Calculated properties

SnGeSi4O12 in C2; PBE+D3; cell volume V: 481.1 Å³; number of atoms in the cell: 36; volume per atom: 13.36 Å³
BiNbN2Cl2 in Cmmm; PBE; cell volume V: 230.9 Å³; number of formula units Z: 2; volume per atom: 19.25 Å³
Ba3P14 in P-1; r2SCAN+rVV10; cell volume V (Z = 1): 451.5 Å³; volume per atom: 26.56 Å³
LaAgAs in P63/mmc; r2SCAN+D3(BJ); cell volume V: 140.3 Å³; number of formula units Z: 2
WNbAl10 in P312; PBE; cell volume V (12 atoms): 190.7 Å³; volume per atom: 15.89 Å³
La3Ni2S6 in I4/mmm; PET-MAD-S 1.6 (machine-learned potential); cell volume V (22 atoms): 480.3 Å³
Nd(HCO$_{2}$)$_{3}$ in R3m; r2SCAN+rVV10; cell volume V (hexagonal axes, Z = 3): 390.8 Å³; volume per atom: 10.02 Å³
K4Pd3AuPb4 in C222; PBEsol; cell volume V (24 atoms): 614.5 Å³